First-principles data

When C9H14N2O2 in P-1 is calculated with DFT-HSE06, the theoretical band gap is 5.9 eV. We ran DFT-r2SCAN on trigonal CaMgSnF₆ in No. 149 and found that its mean Bader basin volume (Ca) is 11.8 Å³, its mean Bader basin volume (Mg) is 4.5 Å³, its mean Bader basin volume (Sn) is 20.6 Å³ and its mean Bader basin volume (F) is 16.3 Å³. When tetragonal Sr₂AuZn₄Ga₃ in No. 115 is calculated with DFT-r2SCAN, the permittivity at 633 nm (ε1) is -6.5 and the permittivity at 633 nm (ε2) is 19. When Sr2NiIn2 in C2/m is calculated with DFT-r2SCAN, the energy of formation is -0.4 eV per atom. We ran r2SCAN+U on triclinic Fe₁₅O₁₆ in No. 1 and found that its elastic constant (C44) is 59.6 GPa, its elastic constant (C55) is 58.3 GPa, its elastic constant (C66) is 47.7 GPa, its elastic constant (C14) is -4.3 GPa, its elastic constant (C15) is -2.0 GPa and its elastic constant (C16) is -7.2 GPa. When trigonal Ba₂H₂Se in No. 164 is calculated with r2SCAN+rVV10, the rms displacement along one axis at 298 K (Ba) is 0.106 Å, the rms displacement along one axis at 298 K (H) is 0.181 Å and the rms displacement along one axis at 298 K (Se) is 0.109 Å. We ran DFT-r2SCAN on monoclinic YScO₂(O₂) in No. 8 (temperature: 300 K) and found that its cubic forces at classical thermal displacements percent of harmonic is 17, its four phonon percent of heat carrying phonons scattering is 3 and its tunnelling percent of conductivity is 2. When the V_{Se} defect in antimonselite (Sb₂Se₃) (Wyckoff 4c, x = 0.24, y = 0.25, z = 0.23, in the chemical potential limit that most favors the defect) is calculated with r2SCAN+rVV10 with HSE06 band edges (remark: further charges may be stable; The perfect crystal gains by a distortion that a defect or a carrier set off in another calculation, so it is probably unstable at 0 K, and these numbers are for the undistorted form; From another starting structure this defect rearranged the whole cell, so a lower form exists, its energies are upper limits, and its levels may be wrong), the formation energy with Fermi level at valence band top (charge +2) is 0.40 eV, the formation energy with Fermi level at valence band top (charge +1) is 0.54 eV and the formation energy with Fermi level at valence band top (charge 0) is 0.38 eV. When Na2CaCeTe4 in P2/m is calculated with r2SCAN+rVV10, the mean Bader charge (Na) is 0.85 e, the mean Bader charge (Ca) is 1.46 e, the mean Bader charge (Ce) is 1.72 e and the mean Bader charge (Te) is -1.22 e. We ran r2SCAN+rVV10 on C6H10 in P-1 and found that its nearest neighbours (C–H) is 1.09 Å. We ran r2SCAN+D3(BJ)-ATM on Sn2SSe3 in Cm (Cm order with 46% unlike pairs) and found that its energy of formation is -0.4 eV per atom. When rhombohedral KBO₂ in No. 167 is calculated with DFT-r2SCAN, the rms displacement at 298 K (K, c) is 0.139 Å, the rms displacement at 298 K (K, perpendicular to c) is 0.125 Å, the rms displacement at 298 K (B, c) is 0.138 Å, the rms displacement at 298 K (B, perpendicular to c) is 0.099 Å, the rms displacement at 298 K (O, c) is 0.174 Å and the rms displacement at 298 K (O, perpendicular to c) is 0.105 Å. When orthorhombic Ba₃VS₅ in No. 62 is calculated with r2SCAN+rVV10, the electrons per atom (filled shells, Ba 5p) is 6.0, the band centre from the valence band top (filled shells, Ba 5p) is -13.13 eV, the electrons per atom (filled shells, V 3d) is 3.8, the band centre from the valence band top (filled shells, V 3d) is -3.16 eV, the electrons per atom (filled shells, S 3p) is 5.1 and the band centre from the valence band top (filled shells, S 3p) is -2.94 eV. Experiment gives Pt on SiO2 (amorphous) a Schottky barrier for electrons of 4.3 eV (film, internal photoemission). We ran r2SCAN+rVV10 with HSE06 band edges on a film of Pt (001) on SiO₂ (110) (rutile type) and found that its electron barrier is 4.50 eV. We ran DFT-r2SCAN on trigonal MnCoGa in No. 156 and found that its width of the hyperbolic range of photon energy is 0.00 eV, its chroma C* is 4, its lightness L* is 76, its redness a* is 3, its yellowness b* is -3 and its least plasma energy over polarisations is 2.37 eV. When orthorhombic Tl₃NbSe₂S₂ in No. 42 is calculated with r2SCAN+rVV10, the energy of formation is -0.7 eV per atom.